crystal & symmetry & theory & result \\
\hline
Sr2PdAl6 & No. 164 & r2SCAN & Pd 4d PDOS per atom integrated over occupied states 9.4; normalized first moment of the occupied Pd 4d projected density of states about EF -3.50 eV; Al 3p PDOS per atom integrated over occupied states 2.3; normalized first moment of the occupied Al 3p projected density of states about EF -2.87 eV \\
Y6Fe2Ge & Immm & r2SCAN & Ge 4p PDOS per atom integrated over occupied states 3.2; normalized first moment of the occupied Ge 4p projected density of states about EF -2.29 eV \\
CdHfTeO6 & P-31c & r2SCAN & Te 5p PDOS per atom integrated over occupied states 1.2; band center ε_5p − E_VBM of occupied Te states -5.06 eV; O 2p PDOS per atom integrated over occupied states 5.0; band center ε_2p − E_VBM of occupied O states -2.16 eV \\
Cs2AgCdCl5 & No. 36 & r2SCAN+rVV10 & Cs 5p PDOS per atom integrated over occupied states 6.0; band center ε_5p − E_VBM of occupied Cs states -6.93 eV; Ag 4d PDOS per atom integrated over occupied states 9.9; band center ε_4d − E_VBM of occupied Ag states -1.76 eV; Cd 4d PDOS per atom integrated over occupied states 10; band center ε_4d − E_VBM of occupied Cd states -7.57 eV \\